DFT results

| crystal | space group | theory | remark | result |
|---|---|---|---|---|
| Pd2Th3O8 | #139 | DFT-r2SCAN | - | net moment 0.00 μB per formula unit |
| Sc3AsS2 | #71 | r2SCAN+rVV10 | - | net moment per formula unit 0.00 μB |
| LiBaAs | P-6m2 | r2SCAN+rVV10 | - | magnetic moment 0.00 μB/formula unit |
| Fe13Ti7O30 | #1 | r2SCAN+U | - | total magnetic moment 4.0 μB/formula unit |
| MgGe2Se5 | P2221 | r2SCAN+rVV10 | - | total magnetic moment 0.00 μB/formula unit |
| FeNi2Te | #63 | DFT-r2SCAN | - | net moment 4.11 μB per formula unit |
| ZrCuSiP | P4/nmm | r2SCAN+rVV10 | - | net moment 0.00 μB per formula unit |
| Y2Mn4Al3C3 | #15 | DFT-r2SCAN | - | net moment 0.00 μB per formula unit |
| BaLa3 | #221 | DFT-PBE | - | magnetic moment 0.00 μB/formula unit |
| PrAgGa2Al | #119 | DFT-PBEsol | another spin order may be lower | magnetic moment per formula unit 2.21 μB |
| ZrTa8Te | P4/nmm | DFT-PBE | - | total spin moment 0.00 μB per formula unit |
| ZrTa2C3 | #70 | DFT-r2SCAN | - | net moment 0.00 μB per formula unit |
| wolframite NiWO4 | - | r2SCANh | - | total spin moment per formula unit 0.00 μB |
| LuZrNi2 | #38 | DFT-r2SCAN | - | net moment 0.00 μB/formula unit |
| Ac2PuH8 | #71 | DFT-r2SCAN | - | net magnetic moment 0.00 μB per formula unit |
| TiCo3Pd5 | #44 | DFT-r2SCAN | another spin order may be lower | magnetic moment 5.96 μB/formula unit |
| PdNi2Tl | #123 | AM05+SOC | another spin order may be lower | total magnetic moment 0.67 μB/formula unit |
| Sc4V23NiGe24 | C2 | DFT-PBEsol | - | total magnetic moment per formula unit 0.00 μB |
| CsBa2W2ReO12 | #2 | DFT-r2SCAN | - | net magnetic moment 0.00 μB/formula unit |
| ZnNiSb2S5 | #156 | r2SCAN+rVV10 | - | net moment 0.10 μB/formula unit |
| K4CuP2 | #166 | DFT-r2SCAN | another spin order may be lower | total magnetic moment 1.00 μB/formula unit |
| monoclinic double perovskite La2MnFeO6 | - | DFT-r2SCAN | - | net magnetic moment 0.00 μB per formula unit |
| SmPtGeBr7 | P21/m | r2SCAN+rVV10 | 4f moments left out | total spin moment 0.00 μB/formula unit |
| VBr4 | #111 | r2SCAN+U+rVV10 | - | net moment 0.00 μB/formula unit |
| Hf2Al4C5 | P63mc | DFT-r2SCAN | - | net moment per formula unit 0.00 μB |
| TiFePd2 | #139 | r2SCAN-L | another spin order may be lower | total magnetic moment per formula unit 2.36 μB |
| Ta4Co4Ir5 | #87 | DFT-r2SCAN | - | magnetic moment 6.20 μB per formula unit |
| Rh2Pt6P3 | #109 | DFT-r2SCAN | - | net moment 0.00 μB/formula unit |
| PuIr4B4 | P42/n | DFT-r2SCAN | - | net moment 0.00 μB/formula unit |
| Ca7AgPt24O48 | #65 | DFT-r2SCAN | the magnetic order is undecided | net moment 0.89 μB per formula unit |
| CrRh6Ru | #123 | DFT-PBEsol | other calculations of this phase find no net moment | magnetic moment per formula unit 1.70 μB |
| HgZnO2 | #166 | DFT-r2SCAN | - | net magnetic moment 0.00 μB per formula unit |